Formula	Space group	Case	Method	Result	lab value
CsRb2K2Br5	No. 71	-	r²SCAN+rVV10	density 3.28 g/cm³; energy above competing phases 19 meV/atom; cohesive energy 3.15 eV/atom	-
barium carbonate (BaCO3)	No. 11	-	DFT (PBE)	density 3.97 g/cm³; energy above competing phases 43 meV/atom; cohesive energy 6.07 eV/atom	BaCO3 (witherite, Pnma): density = 4.308 g/cm³ (299 K, X-ray cell volume)
LiCuNb2O6	R3	-	r²SCAN+rVV10	density 5.45 g/cm³; energy above competing phases 49 meV/atom; cohesive energy 6.12 eV/atom	-
ZrS2	P42/nmc	-	DFT (PBE)	density 4.133 g/cm³; mean distance to the nearest neighbour 2.555 Å; lattice constant a 4.416 Å; lattice constant c 6.402 Å; mean distance from the S site to its 2 nearest neighbours 2.555 Å	ZrS2 (hexagonal, P-3m1): density = 3.87 g/cm³
hexagonal close-packed lanthanum	-	-	DFT (PBEsol)	density 6.672 g/cm³; mean distance to the nearest neighbour 3.654 Å; lattice constant a 3.659 Å; lattice constant c 5.963 Å; mean distance from the La site to its 12 nearest neighbours 3.657 Å	La (hexagonal, P63/mmc): density = 6.166 g/cm³
Fe3W7N12	No. 12	-	DFT (PBEsol)	density 12.29 g/cm³; states at Fermi level 0.40 per eV per atom	-
lead hafnate (PbHfO3)	No. 161	-	r²SCAN+rVV10	density 10.28 g/cm³; energy above competing phases 11 meV/atom; cohesive energy 6.48 eV/atom	-
NiZnSi	No. 216	-	DFT (r2SCAN)	density 6.15 g/cm³; energy above competing phases 129 meV/atom; cohesive energy 3.81 eV/atom; states at Fermi level 0.40 per eV per atom	-
NaHg2O2I	No. 180	-	DFT (PBE)	density 7.03 g/cm³; energy above competing phases -51 meV/atom; cohesive energy 2.22 eV/atom	-
InAl2P3	P3m1	-	DFT (PBEsol)	density 3.291 g/cm³; mean distance to the nearest neighbour 2.390 Å; lattice constant a 3.962 Å; lattice constant c 9.717 Å; mean distance from the In site to its 4 nearest neighbours 2.499 Å	-
NaMnPd2O6	C2/m	-	r²SCAN+U	density 4.82 g/cm³	-
K3Cu8Se6	C2/m	-	DFT (r2SCAN)	density 5.30 g/cm³; energy above competing phases 14 meV/atom; cohesive energy 3.43 eV/atom; states at Fermi level 0.325 per eV per atom	-
lithium barium fluoride (LiBaF3)	No. 221	+1% [001] uniaxial strain	DFT (PBEsol)	density 5.376 g/cm³; mean distance to the nearest neighbour 2.141 Å; shortest distance from F to its first shell of neighbours 1.972 Å; longest distance from F to its first shell of neighbours 1.997 Å; mean transverse strain -0.252 %	unstrained LiBaF3 (Pm-3m): density = 5.2 g/cm³
KAlCr2O8	No. 164	-	DFT (r2SCAN)	density 2.84 g/cm³; energy above competing phases -36 meV/atom; cohesive energy 5.07 eV/atom	-
Sr3IrCl3	No. 221	-	DFT (r2SCAN)	density 4.44 g/cm³; cohesive energy 4.19 eV/atom	-
vanadium pentoxide (V2O5)	No. 80	nonmagnetic calculation	DFT (r2SCAN)	density 1.85 g/cm³; cohesive energy 5.78 eV/atom	V2O5 (Pmmn): density = 3.357 g/cm³, cohesive energy = 5.6292 eV per atom (0 K)
tetragonal zinc orthotitanate	-	-	DFT (r2SCAN)	density 5.34 g/cm³; cohesive energy 5.07 eV/atom	Zn2TiO4 (spinel, Fd-3m): density = 5.32 g/cm³ (X-ray density)
Cs2Ag3InSe4	No. 134	-	r²SCAN+rVV10	density 6.02 g/cm³; energy above competing phases 13 meV/atom; cohesive energy 3.22 eV/atom	-
NaCoS2	No. 140	-	DFT (r2SCAN)	density 3.25 g/cm³; energy above competing phases 193 meV/atom; cohesive energy 3.57 eV/atom; states at Fermi level 0.28 per eV per atom	-
EuBi2O4Cl	P4/mmm	-	DFT (PBE)	density 7.86 g/cm³; energy above competing phases -57 meV/atom; cohesive energy 4.43 eV/atom	-
Zn7Mn2O9	No. 157	-	r²SCAN+U	density 5.42 g/cm³; energy above competing phases 16 meV/atom	-
KZr3I6	No. 2	nonmagnetic calculation	r²SCAN+D3	density 5.14 g/cm³	-
Gd3AuAl5	No. 189	-	DFT (r2SCAN)	density 6.97 g/cm³; energy above competing phases 50 meV/atom; cohesive energy 4.32 eV/atom; states at Fermi level 0.35 per eV per atom	-
Rb2OsRe2O12	No. 88	-	DFT (r2SCAN)	density 4.57 g/cm³; energy above competing phases 21 meV/atom; cohesive energy 5.19 eV/atom	-
La2I	P-3m1	-	DFT (r2SCAN)	density 5.90 g/cm³; energy above competing phases 79 meV/atom; cohesive energy 3.80 eV/atom; states at Fermi level 0.96 per eV per atom	-
Ti4MnBi2	No. 140	-	r²SCAN+rVV10	density 7.99 g/cm³; energy above competing phases -95 meV/atom; cohesive energy 4.34 eV/atom; states at Fermi level 0.40 per eV per atom	-
Mg3Au	No. 194	-	DFT (PBEsol)	density 5.63 g/cm³; states at Fermi level 0.29 per eV per atom	-
GaHfSe3	No. 156	-	r²SCAN+rVV10	density 6.41 g/cm³; energy above competing phases 2 meV/atom; cohesive energy 4.76 eV/atom	-
LaIr2B2	No. 139	-	DFT (PBEsol)	density 11.93 g/cm³; states at Fermi level 0.31 per eV per atom	-
rock-salt lanthanum antimonide	-	-2% equibiaxial strain in (001)	DFT (PBEsol)	density 6.684 g/cm³; mean distance to the nearest neighbour 3.162 Å; shortest distance from La to its first shell of neighbours 3.162 Å; longest distance from La to its first shell of neighbours 3.239 Å; strain normal to the (001) plane 0.390 %	-
IrSiS	No. 14	-	DFT (r2SCAN)	density 8.88 g/cm³; cohesive energy 5.56 eV/atom	-
ordered Zr0.5Ti0.5Be2	No. 216	-	DFT (r2SCAN)	density 3.96 g/cm³; energy above competing phases 54 meV/atom; cohesive energy 4.44 eV/atom; states at Fermi level 0.38 per eV per atom	-